Computed values

Compound; Space group; Method; Result
NaAlTe2; I4/mcm; r2SCAN, of the electrons alone, at long wavelengths; "Δn 0.293; refr. index 2.573"
triclinic Lu2Hf5O13; P-1, triclinic; r2SCANh; calculated energy band gap 5.64 eV